Computed values

At the r²SCAN level, FeNiGa2 (P4/mmm) shows a volume of the unit cell of 47.24 Å³ and a number of atoms in the cell of 4.
According to r²SCAN, LaSiAs3 (Pna2_1) has a volume of the unit cell (40 atoms) of 975.2 Å³ and a volume per atom of 24.38 Å³.
At the r²SCAN level, Ag2ZnSiSe4 (I-4) shows a volume of the unit cell (16 atoms) of 385.9 Å³ and a volume per atom of 24.12 Å³.
According to PBE+D3(BJ), calcium dibromide (CaBr2) (P-3m1) has a volume of the unit cell (Z = 1) of 96.00 Å³.
At the PBEsol level, cubic cobalt zirconium hexafluoride (Fm-3m) shows a volume of the unit cell of 516.7 Å³, a number of atoms in the cell of 32 and a volume per atom of 16.15 Å³.
At the PBE level, KIn4 (I4/mmm) shows a volume of the unit cell of 316.2 Å³, a number of formula units Z of 2 and a volume per atom of 31.62 Å³.
According to r²SCAN, MnAl (Pm-3m) has a volume of the unit cell (2 atoms) of 27.71 Å³.
According to r²SCAN, Ca2AuAl7 (P4mm) has a volume of the unit cell of 204.5 Å³ and a number of atoms in the cell of 10.
At the r²SCAN level, Ga2AgCo2 (P-3m1) shows a volume of the unit cell of 74.74 Å³ and a number of formula units Z of 1.
At the r²SCAN level, NbAsTe (Immm) shows a volume of the unit cell (12 atoms) of 256.7 Å³ and a volume per atom of 21.39 Å³.
At the PBE+D3(BJ) level, WSbBr (P-6m2) shows a volume of the unit cell (Z = 2) of 128.6 Å³.
According to r²SCAN, Ga2Mo3NbC2 (P3m1) has a volume of the unit cell of 108.3 Å³ and a number of formula units Z of 1.
At the r²SCAN level, WCu2O6 (P2_1) shows a volume of the unit cell (Z = 4) of 405.0 Å³.
At the AM05 level, Ca2BaP2 (P-3m1) shows a volume of the unit cell of 151.8 Å³, a number of atoms in the cell of 5 and a volume per atom of 30.36 Å³.
At the PBEsol level, barium hexafluoroplumbate(IV) (BaPbF6) (R-3m) shows a volume of the unit cell (hexagonal axes, Z = 3) of 377.7 Å³.
At the r²SCAN level, Tl2ZrSe3 (P21/m) shows a volume of the unit cell of 346.2 Å³, a number of atoms in the cell of 12 and a volume per atom of 28.85 Å³.
At the BEEF-vdW level, Ru5NiTi (P4/mmm) shows a volume of the unit cell of 102.8 Å³, a number of atoms in the cell of 7 and a volume per atom of 14.69 Å³.
According to r²SCAN+rVV10, rhombohedral germanium(II) selenide (R3m) has a volume of the unit cell (hexagonal axes) of 137.7 Å³ and a number of atoms in the cell of 6.
At the PET-MAD-S 1.6 (machine-learned potential) level, elemental magnesium (Mg) (Im-3m) shows a volume of the unit cell (2 atoms) of 45.02 Å³.
At the HSE06 level, CdPbSe2 (Pmc2_1) shows a volume of the unit cell (8 atoms) of 267.3 Å³.
According to LDA, aluminum orthotantalate (AlTaO4) (P-4m2) has a volume of the unit cell of 56.92 Å³ and a number of formula units Z of 1.
According to r²SCAN, SnCuSbTe (R3m) has a volume of the unit cell (hexagonal axes) of 360.9 Å³ and a number of formula units Z of 3.
At the r²SCAN+rVV10 level, aluminium antimonate (AlSbO4) (R32) shows a volume of the unit cell (hexagonal axes, 36 atoms) of 712.1 Å³.
According to r²SCAN, Ta3ScO9 (P2_1/m) has a volume of the unit cell (26 atoms) of 305.0 Å³.
At the PBEsol level, Ni8Ge3Si5 (Cm) shows a volume of the unit cell of 393.9 Å³, a number of formula units Z of 2 and a volume per atom of 12.31 Å³.
At the r²SCAN level, La5Sb3 (P6_3/mcm) shows a volume of the unit cell (Z = 2) of 530.9 Å³ and a volume per atom of 33.18 Å³.
At the r²SCAN level, strontium hafnium oxide (SrHfO3) (P4/mbm) shows a volume of the unit cell of 136.3 Å³ and a number of atoms in the cell of 10.
According to LDA, Nb21Mg6C26 (Fm-3m) has a volume of the unit cell (212 atoms) of 2345 Å³.
At the MACE-MPA-0 (machine-learned potential) level, ordered Sn0.125Si0.875 (Cmm2) shows a volume of the unit cell (16 atoms) of 372.6 Å³.
According to PET-MAD-S 1.6 (machine-learned potential), SrBa3Cl8 (Pm-3m) has a volume of the unit cell of 381.3 Å³, a number of formula units Z of 1 and a volume per atom of 31.78 Å³.
At the PBEsol level, Cu4Lu (I4/m) shows a volume of the unit cell (10 atoms) of 139.5 Å³.
According to revPBE+D3, copper iron diselenide (CuFeSe2) (P-42m) (remark: D3 may have made this false) has a volume of the unit cell (8 atoms) of 152.6 Å³ and a volume per atom of 19.08 Å³.